Experiment gives GaN (P63mc) a refractive index of 2.3 (wurtzite, at 1550 nm) and an electronic permittivity of 5.3. When α-gallium mononitride is calculated with r²SCAN shifted to the HSE06 gap, the static refractive index n(0) is 2.22, the high-frequency dielectric constant is 4.94, the index of refraction at 589 nm is 2.29, the Δn (long-wavelength limit) is 0.026, the Δn at 589 nm is 0.030 and the Abbe number is 22.
We ran r²SCAN+rVV10 shifted to the HSE06 gap on PbBi2Te2S2 [R-3m] and found that its static refractive index n(0) is 4.08, its high-frequency dielectric constant is 16.6, its index of refraction at 589 nm is 5.58, its Δn (long-wavelength limit) is 0.215, its Δn at 589 nm is 1.189 and its direct optical absorption onset E_onset at 1 μm⁻¹ is 1.30 eV.